When Pd3In2 (R-3m) is calculated with LAK, the volume of the conventional unit cell (hexagonal axes) is 281.5 Å³ and the number of atoms in the cell is 15.

We ran r2SCAN+D4 on COSCl2 (P2_1/c) and found that its volume of the conventional unit cell is 430.8 Å³ and its number of formula units Z is 4.

We ran LDA on intermetallic TiAl2 (I4/mmm) and found that its volume of the conventional unit cell is 92.70 Å³ and its number of atoms in the cell is 6.

When CMo2 (P-3m1) is calculated with r²SCAN, the volume of the conventional unit cell is 37.45 Å³, the number of atoms in the cell is 3 and the volume per atom is 12.48 Å³.